Simulation summary

K2NiF4-type Ba₂SnO₄ was studied in DD-RSH-CAM with spin-orbit coupling, where its calculated smallest vertical gap relative to the band gap Eg, both from DD-RSH-CAM equals 0.30 eV.